When the manganese niobium sulfide Mn2NbS4 (C2/m) is calculated with PBEsol, the average distance from the Nb site to its 6 nearest neighbors is 2.465 Å.
We ran PBEsol on Ta3NbCN3 (Pm) and found that its average distance from the Nb site to its 6 nearest neighbors is 2.235 Å.